Crystal; Symmetry; System; Functional; Remark; Result
amorphous Sr0.8Nb0.2O1.3/4H-SiC; -; -; r²SCAN with hybrid band edges; a learned potential made the glass; valence band offset (barrier for holes from the semiconductor into the insulator) 2.236 eV
CsTl2PuI6; P1; -; r²SCAN+rVV10; -; "n-type DOS effective mass 19 m_0; effective density of states in the conduction band at room temperature 2e+21 cm^-3; energy separation to the next conduction band of the same spin 0.01 eV; separation between the spin-up and spin-down conduction band minima 0.00 eV; density-of-states mass md* for holes 16 m_0; effective density of states for holes at room temperature 1.6e+21 cm^-3"
YIrSn; Pnma; -; r2SCAN; -; "CIELAB lightness 71; CIELAB a* -2; CIELAB b* -3; C* 4"
Cs3PO3S; P21/m; -; r2SCAN; -; "n-type DOS effective mass 0.44 m_0; effective density of states in the conduction band at room temperature 7.3e+18 cm^-3; E_CB2 − E_CB1 0.42 eV; hole effective mass 11 m_0; density-of-states mass md* for holes 8.4 m_0; effective density of states for holes at room temperature 6.1e+20 cm^-3"
InGa(BO3)2; R-3; -; r2SCAN; -; cell volume per atom 9.5 Å³ per atom
GdNiSi2 (131) surface; Cmcm; -; r2SCAN; -; surface formation energy 1.44 J m⁻²
MgAgInTe3; Cm; using the MgAgGaTe3 cell parameters; HSE06; -; calculated E_gap 1.37 eV
Sr2PbGe2; Cmmm; -; r2SCAN; -; "mean atoms-in-molecules (AIM) charge on Sr 1.35 e; mean atoms-in-molecules (AIM) charge on Pb -0.85 e; mean atoms-in-molecules (AIM) charge on Ge -0.92 e"